First-principles data

Calculations on La₃Si₆N₁₁ (P4bm) with r²SCAN yield a cell volume V of 504.4 Å³ and a number of atoms in the cell of 40.
With PET-OMat-S+D3(BJ) (machine-learned potential), we obtain for InAl₂P₃ (I4̄m2) a cell volume V (12 atoms) of 262.2 Å³ and a volume per atom of 21.85 Å³.
With optB88-vdW, we obtain for tellurium (Te) (Cmmm) a unit cell volume of 68.54 Å³, a number of atoms in the cell of 2 and a volume per atom of 34.27 Å³.
Calculations on NbRh₃ (Pm3̄m) with MS2 yield a conventional cell volume (4 atoms) of 57.20 Å³.
Calculations on Rb₂HfBr₆ (I4/m) with GGA-PBEsol yield a unit cell volume (Z = 2) of 597.8 Å³ and a volume per atom of 33.21 Å³.
Calculations on AgPuBr₆ (C2/m) with r2SCAN+rVV10 yield a volume of the unit cell of 496.6 Å³ and a number of atoms in the cell of 16.
With GGA-PBEsol, we obtain for TiCoPtCu (Pmmm) a conventional cell volume of 50.65 Å³ and a number of atoms in the cell of 4.
With DFT-LDA, we obtain for Fe3CoPtNi (P3m1) a unit-cell volume (6 atoms) of 67.83 Å³ and a volume per atom of 11.30 Å³.
Calculations on AgHg₂InS₄ (I4̄2m) with r2SCAN+D3(BJ) yield a unit-cell volume (Z = 2) of 398.7 Å³.
With r²SCAN, we obtain for Li₃Cu₇ (C2/m) a volume of the conventional unit cell (Z = 2) of 234.8 Å³.
Calculations on Mo₃GaSi₅ (P2) with r²SCAN yield a volume of the conventional unit cell (18 atoms) of 244.8 Å³.
With r²SCAN, we obtain for Ca₂Y₄Ag₃ (Amm2) a unit cell volume (Z = 2) of 504.9 Å³ and a volume per atom of 28.05 Å³.
Calculations on Re3As2S3 (P-62m) with GGA-PBEsol yield a unit cell volume of 126.3 Å³ and a number of atoms in the cell of 8.
With B3LYP, we obtain for scacchite (manganese(II) chloride) (remark: it relaxed far from the starting structure) a conventional cell volume (hexagonal axes, 9 atoms) of 326.2 Å³.
With vdW-DF-C09, we obtain for CSi3O8 (C2/m) a unit cell volume of 184.1 Å³, a number of formula units Z of 2 and a volume per atom of 7.673 Å³.
Calculations on PbCd₄S₅ (C2/m) with MACE-MPA-0 (machine-learned potential) yield a unit cell volume of 439.7 Å³ and a number of formula units Z of 2.
With Stillinger-Weber (force field), we obtain for Hg₂ZnTe₃ (P3m1) a unit cell volume (Z = 1) of 190.6 Å³ and a volume per atom of 31.77 Å³.
Calculations on Hf₂Ru₅GeB₂ (P4/mbm) with r²SCAN yield a volume of the conventional unit cell (20 atoms) of 263.0 Å³ and a volume per atom of 13.15 Å³.
Calculations on AgPH2Se4 (P1) with r²SCAN yield a unit cell volume (Z = 1) of 188.5 Å³.
With HSE, we obtain for lithium hexafluoroplatinate(IV) (Li₂PtF₆) (Fm3̄m) a unit cell volume of 474.4 Å³, a number of formula units Z of 4 and a volume per atom of 13.18 Å³.
With GGA-PBEsol, we obtain for Pu2C3-type lutetium sesquicarbide (I4̄3d) a unit cell volume (40 atoms) of 493.6 Å³ and a volume per atom of 12.34 Å³.
With r2SCANh, we obtain for SrCa(O₂)₂ (C2/m) a volume of the unit cell of 154.6 Å³ and a number of formula units Z of 2.
Calculations on antiperovskite Ti₃AlN with r²SCAN yield a cell volume of 69.74 Å³ and a number of formula units Z of 1.
With GGA-PBEsol, we obtain for BeHg₃S₃Te (Pmm2) a volume of the conventional unit cell of 163.5 Å³ and a number of formula units Z of 1.
With PET-OMat-S (machine-learned potential), we obtain for ZnMoO4 (P2/c) a unit cell volume (12 atoms) of 136.0 Å³.
With optPBE-vdW, we obtain for Zr3SeS5 (R3) a cell volume V (hexagonal axes) of 651.9 Å³ and a number of formula units Z of 3.
With r²SCAN, we obtain for SrCuSeF (P4/nmm) a cell volume (Z = 2) of 145.1 Å³.
Calculations on Ca₂Nb₂Ni₁₁Pd (I4/mmm) with r²SCAN yield a unit cell volume (Z = 2) of 422.3 Å³.
With EAM (force field), we obtain for cobalt aluminide (CoAl) (P2₁3) a conventional cell volume of 111.7 Å³ and a number of atoms in the cell of 8.
Calculations on Ag₅PS₄Cl₂ (Amm2) with r²SCAN yield a volume of the conventional unit cell (24 atoms) of 515.4 Å³ and a volume per atom of 21.47 Å³.
Calculations on Sn₂MoS₃Te₃ (P3m1) with rVV10 yield a unit cell volume of 235.3 Å³, a number of atoms in the cell of 9 and a volume per atom of 26.14 Å³.
With GGA-PBEsol, we obtain for Ti₂SiGeTe₂ (P4̄m2) a conventional cell volume of 112.3 Å³ and a number of atoms in the cell of 6.